Crystal, Symmetry, Functional, Remark, Result
tetragonal Al2CoTa, "P4/mmm, tetragonal", r²SCAN, -, unit cell volume (4 atoms) 55.27 Å³; volume per atom 13.82 Å³
triclinic V11Ti2Ga11O48, "P1, triclinic", r²SCAN, -, unit cell volume (72 atoms) 704.9 Å³; volume per atom 9.790 Å³
MoGeSb, P4/nmm, PBEsol, -, unit cell volume 107.6 Å³; number of formula units Z 2; volume per atom 17.94 Å³
orthorhombic Fe2SeTe, "Pmmn, orthorhombic", MACE-MPA-0 (machine-learned potential), -, unit cell volume (8 atoms) 138.2 Å³
trigonal ZrCu2P2, "P-3m1, trigonal", LDA, -, unit cell volume 73.85 Å³; number of atoms in the cell 5; volume per atom 14.77 Å³
tetragonal Zr3HfO8, "P-42m, tetragonal", r²SCAN, -, unit cell volume 135.0 Å³; number of formula units Z 1
orthorhombic CoFe7, "Pmmm, orthorhombic", MACE-MPA-0 (machine-learned potential), -, unit cell volume 94.67 Å³; number of atoms in the cell 8; volume per atom 11.83 Å³
rhombohedral Co4P4Se3S, "R3, rhombohedral", HSE06, -, "unit cell volume (hexagonal axes, 36 atoms) 503.7 Å³; volume per atom 13.99 Å³"
orthorhombic Zn2Hg2MgTe5, "C222, orthorhombic", PBEsol, doubtful: it relaxed to a cell whose proportions differ from the given one's by over 8%, unit cell volume (40 atoms) 1264 Å³
rock-salt AgCl, "Fm-3m, cubic", LDA, -, unit cell volume 156.3 Å³; number of formula units Z 4
monoclinic WCaBaO3F4, "Cc, monoclinic", PET-OMAD-S (machine-learned potential), -, unit cell volume 584.9 Å³; number of atoms in the cell 40; volume per atom 14.62 Å³
tetragonal Mo4Ta, "I4/m, tetragonal", OFR2, -, unit cell volume 158.5 Å³; number of formula units Z 2